compound & symmetry & case & theory & remark & result \\
\hline
Li3TlTiS4 & P-43m & vacancy on the thallium sublattice (VTl), in the growth limit that most favours this defect & r2SCAN+rVV10 with HSE06 band edges & further charges may be stable & formation energy with Fermi level at valence band top (charge -1) 2.30 eV \\
CaMg2Bi2(0001) covered by NaErS2(0001) & - & - & r2SCAN+rVV10 with HSE06 band edges & 4f levels left out & valence offset (film less substrate) -2.83 eV \\
AgCu2CoF8 & C2 & - & r2SCAN+U+rVV10 & - & energy above hull 81 meV/atom; density 5.20 g/cm³ \\
Ag2InBSe4 & I-4 & - & r2SCAN meta-GGA & - & computed band gap 0.94 eV \\
Ba3Sb2P & P-62m & electron carriers & r2SCAN with spin–orbit coupling & The undoped crystal's own electrons and holes change the coefficient by 10 μV/K or more up to 10¹⁸ per cm³ at 600 K and up to 10¹⁹ at 900 K, and the second set's often at heavier doping and lower temperature too. Those values hang on the gap, and on giving electrons and holes the same relaxation time. r2SCAN usually makes a gap too narrow. HSE06 gives these bands a gap of 0.62 eV & Seebeck coefficient at 900 K (doping 1e+18 per cm³) -288 μV/K; Seebeck coefficient at 900 K (doping 1e+19 per cm³) -332 μV/K; Seebeck coefficient at 900 K (doping 1e+20 per cm³) -240 μV/K; Seebeck coefficient at 900 K (doping 1e+21 per cm³) -72 μV/K \\
double perovskite Sr2InTaO6 & - & tin at the indium position (SnIn), in the growth limit that most favours this defect & r2SCAN with HSE06 band edges & further charges may be stable & formation energy with Fermi level at valence band top (charge +1) -3.47 eV; formation energy with Fermi level at valence band top (charge -1) 5.93 eV \\
LaCuZn12 & Fm-3c & - & r2SCAN meta-GGA & - & volume 15.3 Å³/atom \\
MgSe(100)/ZrOS(110) junction & - & - & r2SCAN+rVV10 & - & work of separation 0.86 J/m²; shortest distance across 2.00 Å; interface dipole -0.36 eV \\
perovskite lanthanum titanium trioxide & Pnma & ε_[001] = -1.6%, uniaxial & DFT (PBEsol) & - & density of states within about 0.4 eV of the Fermi level 0.449 states/eV per atom; energy relative to the unstrained cell 1.616 meV/atom; uniaxial stress, positive in tension -2.630 GPa \\
K4LiPa3Te8 & R-3m & - & r2SCAN+rVV10 & - & magnetisation 0.082 T; spin polarisation at Fermi level 100 % \\
K2InGaH4 & Amm2 & - & PBEsol0 & - & computed band gap 2.38 eV \\
YbZn13 & Fm-3c & - & r2SCAN meta-GGA & - & interband ε2 (0.5 eV) 72; interband ε2 (0.75 eV) 39; interband ε2 (1 eV) 52; interband ε2 (1.25 eV) 63; interband ε2 (1.5 eV) 54; interband ε2 (2 eV) 45 \\
Sc6Rh16Si7 & Fm-3m & - & r2SCAN meta-GGA & - & magnetic moment 0.00 μB/atom \\
C10H12CuN4O6S2 & P-1 & - & r2SCAN+rVV10 & - & other spins edge below the valence band top 0.01 eV; other spins edge above the conduction band bottom 1.65 eV \\
Mg2TaNi3Sb3 & Cc & - & r2SCAN meta-GGA & - & electrons per atom (filled shells, Ta 5d) 4.1; band centre from the valence band top (filled shells, Ta 5d) -2.93 eV; electrons per atom (filled shells, Ni 3d) 9.0; band centre from the valence band top (filled shells, Ni 3d) -2.50 eV; electrons per atom (filled shells, Sb 5s) 1.6; band centre from the valence band top (filled shells, Sb 5s) -10.38 eV \\
LiUF5 & I41/a & - & r2SCAN+U & - & field gradient Vzz (Li) -0.095 ×10²¹ V/m²; field gradient's asymmetry (Li) 0.60; quadrupole coupling size (Li) 0.091 MHz; highest NQR line (Li) 0.048 MHz \\